First-principles data

Hf3Ti4GeO16 in P2/c was studied in r2SCAN, where its volume of the unit cell (Z = 2) equals 500.6 Å³.
cubic HfSi in Fm-3m was studied in r²SCAN+SOC, where its unit cell volume (Z = 4) equals 152.2 Å³ and its volume per atom equals 19.03 Å³.
Within PBEsol, orthorhombic PRbSe6 in Pca21 is found to have a cell volume V of 901.1 Å³ and a number of formula units Z of 4.
tetragonal AuPt4 in I4/m was studied in r2SCAN, where its unit-cell volume equals 157.1 Å³ and its number of atoms in the cell equals 10.
W3Pd2 in I4/mmm was studied in r2SCAN, where its volume of the conventional unit cell (10 atoms) equals 152.9 Å³ and its volume per atom equals 15.29 Å³.
Within r²SCAN+rVV10, monoclinic AgF4Zn in P21/c is found to have a unit cell volume (Z = 2) of 142.8 Å³ and a volume per atom of 11.90 Å³.
PdPtNi2GeSi in P4mm was studied in r2SCAN, where its cell volume V equals 78.31 Å³ and its number of atoms in the cell equals 6.
Within MACE-MPA-0 (machine-learned potential), Zn4Ge4Te3Se in P3m1 is found to have a conventional cell volume of 276.6 Å³ and a number of formula units Z of 1.
Within r2SCAN, Cu9Zn2Ge in P4/mmm is found to have a unit-cell volume of 144.6 Å³ and a number of atoms in the cell of 12.
Within r2SCAN, orthorhombic Ni5V in Cmmm is found to have a cell volume V of 128.8 Å³, a number of formula units Z of 2 and a volume per atom of 10.73 Å³.
TiSi in Fm-3m was studied in PET-MAD-S 1.6 (machine-learned potential), where its unit cell volume equals 129.3 Å³ and its number of atoms in the cell equals 8.
Within PET-OMat-S (machine-learned potential), CdZn3S3Se in P3m1 is found to have a unit cell volume (8 atoms) of 179.9 Å³ and a volume per atom of 22.48 Å³.
Within r2SCAN, NaAgZrSe3 in P21/m is found to have a cell volume V of 285.2 Å³ and a number of formula units Z of 2.
rhombohedral AuSr2Zn in R3m was studied in LDA, where its cell volume V (hexagonal axes) equals 385.1 Å³ and its number of atoms in the cell equals 12.
wurtzite ZnO in P63mc was studied in PBEsol, where its volume of the unit cell (4 atoms) equals 47.16 Å³.
Within r2SCAN, monoclinic ClLiO2 in C2/c is found to have a volume of the unit cell (Z = 4) of 193.7 Å³.
trigonal As2CoNi in P-3m1 was studied in SevenNet-l3i5 (machine-learned potential), where its cell volume V (Z = 1) equals 56.55 Å³ and its volume per atom equals 14.14 Å³.
L10 FePt in P4/mmm was studied in LDA, where its unit cell volume equals 26.00 Å³ and its number of formula units Z equals 1.
Within r2SCAN, Cs2PtH6 in Fm-3m is found to have a volume of the unit cell of 723.6 Å³, a number of atoms in the cell of 36 and a volume per atom of 20.10 Å³.
Within PET-MAD-S 1.6+D3(BJ) (machine-learned potential), monoclinic Li2Na2PRb2Sb in Pm is found to have a unit cell volume of 243.8 Å³, a number of formula units Z of 1 and a volume per atom of 30.48 Å³.
GaBSb2 in R3m was studied in r2SCAN, where its volume of the unit cell (hexagonal axes) equals 279.6 Å³, its number of atoms in the cell equals 12 and its volume per atom equals 23.30 Å³.
GaAg3 in Pm-3m was studied in HSE06, where its unit cell volume equals 69.31 Å³, its number of formula units Z equals 1 and its volume per atom equals 17.33 Å³.
orthorhombic Ga2Pt3Si4 in Pmmn was studied in r2SCAN, where its cell volume (18 atoms) equals 293.8 Å³ and its volume per atom equals 16.32 Å³.
Within r²SCAN+rVV10, tetragonal FeSi2Zr2 in P4/mbm is found to have a unit cell volume of 158.2 Å³ and a number of atoms in the cell of 10.